{"compound": "CsTlGeBr4", "space_group": "I4mm", "method": "r2SCAN+rVV10", "E_above_hull [meV atom⁻¹]": 54, "cohesive energy of the solid [eV/atom]": 2.98, "mass per unit volume [g/cm3]": 4.82, "ΔE_f with SOC [eV/atom]": -1.075}
{"compound": "Rh2PdSb", "space_group": "P4/mmm", "method": "r2SCAN", "formation energy from the elements [eV/atom]": -0.27}
{"compound": "BaRuB2O6", "space_group": "R-3, rhombohedral", "method": "r2SCAN shifted to the HSE06 gap", "refractive index perpendicular to the c axis at 589 nm": 5.02, "refractive index n in the crystallographic c direction at λ = 589 nm": 1.94}
{"compound": "ordered Hf0.125Ti0.875O2", "space_group": "P1, triclinic", "system": "-1% uniaxial strain along [001]", "method": "evGW0@r2SCAN", "theoretical energy gap [eV]": 4.19}
{"compound": "Pb2KRb2F7", "space_group": "C2/m, monoclinic", "method": "r2SCAN", "electron effective mass [m₀]": 0.72}
{"compound": "YCsSiS4", "space_group": "P21, monoclinic", "method": "r2SCAN+rVV10 shifted to the HSE06 gap", "index of refraction at 589 nm almost perpendicular to the ab-plane": 2.17, "b-axis refractive index at 589 nm": 2.20, "real part of the refractive index at 589 nm with the electric field 8° off the a axis": 2.24}
{"compound": "LiBH4·H2O(1 0 0)", "space_group": "P21/c, monoclinic", "system": "top layer H, then H and H", "method": "r2SCAN+rVV10", "surface energy [J/m2]": 0.16}
{"compound": "HfSc2Rb2S6", "space_group": "C2/m, monoclinic", "method": "r2SCAN+rVV10", "m*_DOS (electrons) [m₀]": 1.7, "effective DOS N_c (T = 300 K) [per cm³]": 5.4e+19, "energy separation to the next conduction band [eV]": 0.29, "hole mass [m₀]": 0.70, "hole DOS effective mass [m₀]": 2.0, "N_v at 300 K [per cm³]": 6.9e+19}
{"compound": "EuCdGeSe4", "space_group": "Ama2", "method": "LAK", "remark": "in its own antiferromagnetic order", "net magnetization [μ_B/atom]": 0.00}
{"compound": "orthorhombic-I zirconium oxide", "space_group": "Pbca, orthorhombic", "system": "carbon on the oxygen site, site 8c at 0.0 0.02 0.74", "method": "HSE06", "ε(+3/+4) − E_v [eV]": 2.76, "E_c − ε(+3/+4) [eV]": 2.62}
{"compound": "NaAlSe2", "space_group": "C2", "method": "PBEsol", "shear sound speed (polycrystalline) [km s⁻¹]": 1.238, "θ_D^el [K]": 124.8}
{"compound": "In6MgCa5", "space_group": "Immm, orthorhombic", "method": "r2SCAN", "modulus of rigidity [GPa]": 20.6, "modulus of elasticity in tension [GPa]": 52.5, "lateral contraction ratio ν": 0.27, "mass per unit volume [g/cm3]": 4.63, "inverse volume compressibility [GPa]": 38.5, "A_U": 2.7}
{"compound": "FeEr2Si2", "space_group": "C2/m, monoclinic", "method": "HSE06", "remark": "4f levels left out", "theoretical energy gap [eV]": 0.00}
{"compound": "CaPdB2O6", "space_group": "R-3, rhombohedral", "system": "at 600 K", "method": "r2SCAN", "median speed of heat-carrying phonons along the highest-κ direction [km s⁻¹]": 3.2, "median lifetime of the phonons responsible for heat conduction along the easiest heat-flow direction [ps]": 5.1}
{"compound": "PdSiS3", "space_group": "C2/m, monoclinic", "method": "r2SCAN+rVV10", "formation energy from the elements [eV/atom]": -0.62}
{"compound": "CrCsP2Se2S5", "space_group": "C2, monoclinic", "method": "r2SCAN+rVV10", "effective hole mass m_h parallel to [101] [m₀]": 0.81, "hole effective mass at 16° from [10−1] [m₀]": 8.4}
{"compound": "orthorhombic molybdenum trioxide (100) grown on orthorhombic tin sesquisulfide (001)", "method": "r2SCAN+rVV10", "interfacial work of separation [J/m2]": 0.24, "minimum distance across the interface d_min [Å]": 2.79, "interface dipole barrier [eV]": 1.57}
{"compound": "RuCoP", "space_group": "Pnma, orthorhombic", "method": "r2SCAN", "saturation magnetization [T]": 0.55, "Fermi-level spin polarization [%]": -54}
{"compound": "Sr2ZnSbP", "space_group": "Cmc21", "method": "HSE06+SOC", "undoped electrical conductivity over relaxation time along the c axis at 300 K [×10¹⁸ per Ω m s]": 7.2e-06, "undoped electrical conductivity over relaxation time along the c axis at 600 K [×10¹⁸ per Ω m s]": 0.0083, "undoped electrical conductivity over relaxation time along the c axis at 900 K [×10¹⁸ per Ω m s]": 0.11}
{"compound": "InScY2N4", "space_group": "Cmmm, orthorhombic", "system": "-3% uniaxial strain along [010]", "method": "HSE06", "theoretical minimum direct energy gap [eV]": 1.794, "E_strained − E_unstrained [meV atom⁻¹]": 10.42, "axial stress under uniaxial loading (tensile positive) [GPa]": -8.554}
{"compound": "BiTlLiCs", "space_group": "R3m, rhombohedral", "system": "neutral thallium vacancy, 32-atom cell, from the pure elements", "method": "PET-OMat-S+D3(BJ) (machine-learned potential)", "formation energy E_f [eV]": 0.61}
{"compound": "I-42d AgInTe2(110) on P-4m2 InGaSb2(100) [zincblende (110)]", "method": "r2SCAN+rVV10", "interfacial work of separation [J/m2]": 0.95, "closest atomic contact across the interface [Å]": 2.68, "interface dipole potential step [eV]": 0.23}
{"compound": "Fe10O11F9", "space_group": "Pm, monoclinic", "method": "r2SCAN+U", "minimum Fe–O interatomic distance [Å]": 1.86, "minimum Fe–F interatomic distance [Å]": 2.00}
{"compound": "ordered InP0.8Sb0.2", "space_group": "Imm2, orthorhombic", "method": "r2SCAN", "lowest optical-branch frequency at the BZ center (negative for an imaginary mode) [cm⁻¹]": 43.00}